Calculated properties

- Sn2Sc6ON (#225): r²SCAN average QTAIM charge of Sc 1.40 e, average QTAIM charge of Sn -2.35 e, average QTAIM charge of O -1.59 e, average QTAIM charge of N -2.11 e
- AuLaSe2 (#58): BEEF-vdW effective mass of electrons 0.61 m_e
- ZrZn (Pm-3m): HSE06, intrinsic part, bands filled at 300 K spin-Hall conductivity (SHC) at the HSE06 level -405 ħ/e S/cm, HSE06 spin Hall conductivity with spin polarization parallel to the spin current 0 ħ/e S/cm
- CdZnTe2 (Cm), interstitial H: r2SCAN+rVV10 with HSE06 band edges ε(+1/-1) − E_v 0.83 eV, E_c − ε(+1/-1) 1.01 eV
- PdRhBaAs2 (#119): r²SCAN unscreened free-electron (Drude) plasma energy 4.31 eV, unscreened plasma energy (minimum over polarisation directions) 2.75 eV, energy of the lowest plasmon mode 11.47 eV, localised surface plasmon Q factor (−ε_1/ε_2) for 633 nm light 0.10, opaque-surface solar absorptance α_sol 49 %, daylight transmittance of a 10 nm film 51 %
- Al9MnMg (#194): r²SCAN average QTAIM charge of Mg 1.39 e, average QTAIM charge of Mn -4.18 e, average QTAIM charge of Al 0.31 e
- Zn2PN3 (Cmc21): mBJ calculated offset of the smallest direct gap above E_g from the modified Becke–Johnson (mBJ) potential 0.76 eV
- Ni9GaGe2 (P-3m1): r²SCAN volume per atom 11.0 Å3/atom
- Ag3Pb2Sn3P6 (I-43m): HSE calculated smallest direct gap 1.34 eV
- Nb3Te4(10-10)/WSi2(001) interface: r2SCAN+rVV10 interface separation energy 1.68 J/m2, shortest interatomic distance across the interface 2.45 Å, contact potential difference V_CPD -1.00 eV
- amorphous Si60B40 at 2.215 g/cm³: r2SCAN+rVV10 (remark: a learned potential made the glass) harmonic lattice specific heat C_V at 100 K 0.284 J/g·K, harmonic lattice specific heat C_V at 150 K 0.478 J/g·K, harmonic lattice specific heat C_V at 200 K 0.632 J/g·K, harmonic lattice specific heat C_V at 250 K 0.749 J/g·K, harmonic lattice specific heat C_V at 300 K 0.837 J/g·K, harmonic lattice specific heat C_V at 400 K 0.953 J/g·K
- PdSbTe (#14): r2SCAN+rVV10 formation energy per atom -0.36 eV/atom
- ZnAu4Hf (#12): r²SCAN elastic constant C44 62.4 GPa, elastic constant C55 41.7 GPa, elastic constant C66 67.0 GPa, elastic constant C15 -2.1 GPa, elastic constant C25 -9.0 GPa, elastic constant C35 19.2 GPa
- InCd7Mg23CuO32 (#8): r2SCANh formation energy per atom -2.38 eV/atom
- InZr3N (#127): r²SCAN elastic constant C11 262 GPa, elastic constant C12 89.0 GPa, elastic constant C13 108 GPa, elastic constant C33 185 GPa, elastic constant C44 37.3 GPa, elastic constant C66 74.5 GPa
- (010) Mn2CaO4 surface (#57), outermost layer 2 O, subsurface 2 Mn, from the bulk band edges: r2SCAN+U E_vac − E_CBM 4.68 eV
- C3H16F7N (#173): r2SCAN+rVV10 shifted to the HSE06 gap refractive index for 589 nm light polarised normal to the c axis 1.40, index of refraction for c-polarized light (589 nm) 1.36
- AlHfPt2 (#194): r²SCAN magnitude of C_Q(Al) 14.7 MHz, frequency of the uppermost Al NQR line 4.42 MHz
- Al3In2As5 (#31): r2SCAN+rVV10 net magnetic moment μ 0.00 μB/atom
- Sr4Pd5ZnP6 (Immm): r²SCAN interband part of Im ε(ω) at a photon energy of 0.5 eV 30, interband part of Im ε(ω) at a photon energy of 0.75 eV 22, interband part of Im ε(ω) at a photon energy of 1 eV 18, interband part of Im ε(ω) at a photon energy of 1.25 eV 15, interband part of Im ε(ω) at a photon energy of 1.5 eV 13, interband part of Im ε(ω) at a photon energy of 2 eV 11
- NiMgAgF6 (#15): r2SCAN+U Pugh ratio (K/G) 2.88, longitudinal sound velocity v_L 5.09 km/s, transverse sound velocity 2.48 km/s, mean sound speed 2.78 km/s, Debye temperature (Θ_D) 359 K, minimum phonon thermal conductivity 1.0 W m⁻¹ K⁻¹
- NbCa7Si2N9 (#11): r²SCAN Pugh ratio (K/G) 1.62, longitudinal sound velocity v_L 7.54 km/s, transverse sound velocity 4.39 km/s, mean sound speed 4.87 km/s, Debye temperature (Θ_D) 601 K, minimum phonon thermal conductivity 1.6 W m⁻¹ K⁻¹
- Mo2O11P2 (#62), interstitial H atom (H_i): r2SCAN with HSE06 band edges ZPL position for hole capture by a center of charge 0 3.25 eV, relaxation energy E_rel (hole capture, initial charge 0) 0.77 eV, average phonon energy for hole capture in charge state 0 111 meV, classical barrier ΔE_b for non-radiative hole capture in the 0 charge state 2.00 eV, PL peak position for radiative hole capture by the 0 charge state 2.48 eV, spectral width of the emission at T = 300 K (h⁺ capture, initial q = 0) 0.70 eV
- Tb2CoS2O14Te2 (#2), temp. 300 K: r2SCAN+U C_V 2.15 MJ/(m³ K)